{"compound": "Li2GaGe", "space_group": "Fm-3m", "method": "DFT (PBE)", "density [g/cm³]": 4.18, "energy above competing phases [meV/atom]": 58, "cohesive energy [eV/atom]": 2.65, "states at Fermi level [per eV per atom]": 0.25}
{"compound": "FeO", "space_group": "P21/c", "method": "r2SCAN+U", "density [g/cm³]": 4.73, "experiment": "FeO (wüstite, Fm-3m): density = 5.7 g/cm³"}
{"compound": "hexagonal Ag2O", "method": "DFT (r2SCAN)", "density [g/cm³]": 9.01, "energy above competing phases [meV/atom]": 95, "states at Fermi level [per eV per atom]": 0.47, "experiment": "Ag2O (cubic, Pn-3m): density = 7.143 g/cm³ (289.8 K)"}
{"compound": "RuY2Ge2", "space_group": "C2/m", "method": "DFT (r2SCAN)", "density [g/cm³]": 6.83, "energy above competing phases [meV/atom]": 1, "cohesive energy [eV/atom]": 5.34, "states at Fermi level [per eV per atom]": 0.50}
{"compound": "Ti2Na2As2O", "space_group": "I4/mmm", "method": "r2SCAN+rVV10", "density [g/cm³]": 4.11, "energy above competing phases [meV/atom]": -31, "cohesive energy [eV/atom]": 4.46}
{"compound": "KClF4", "space_group": "I4/mcm", "method": "r2SCAN+rVV10", "density [g/cm³]": 2.58, "energy above competing phases [meV/atom]": -95, "cohesive energy [eV/atom]": 2.56}
{"compound": "AuLiF4", "space_group": "P4/mcc", "method": "DFT (r2SCAN)", "density [g/cm³]": 4.93, "energy above competing phases [meV/atom]": 111, "cohesive energy [eV/atom]": 3.22}
{"compound": "ThNa2N2", "space_group": "P-3m1", "method": "DFT (r2SCAN)", "density [g/cm³]": 6.44, "cohesive energy [eV/atom]": 4.40}
{"compound": "O3-VLiO2", "method": "DFT (r2SCAN)", "density [g/cm³]": 4.25, "energy above competing phases [meV/atom]": 32, "cohesive energy [eV/atom]": 5.53, "experiment": "density = 4.4 g/cm³"}
{"compound": "InPdTb", "space_group": "P-62m", "method": "DFT (r2SCAN)", "density [g/cm³]": 9.66, "energy above competing phases [meV/atom]": -37, "states at Fermi level [per eV per atom]": 0.77}
{"compound": "TcSi", "space_group": "Pm-3m", "method": "DFT (PBE)", "density [g/cm³]": 8.00, "energy above competing phases [meV/atom]": 94, "cohesive energy [eV/atom]": 6.15, "states at Fermi level [per eV per atom]": 0.70, "experiment": "TcSi (P213): density = 7.848 g/cm³ (X-ray)"}
{"compound": "Ca5V4O9", "space_group": "I4/mmm", "method": "DFT (r2SCAN)", "density [g/cm³]": 4.24, "energy above competing phases [meV/atom]": 81, "cohesive energy [eV/atom]": 5.75}